When β-gallium oxide (density: 18, kelvin: 300, masses: electron 0.26 hole 7.56) is calculated with the equilibrium of free and self-trapped holes, the Fermi level relative to the VBM at room temperature is 1.07 eV and the native-defect charge compensation ratio is 99 %.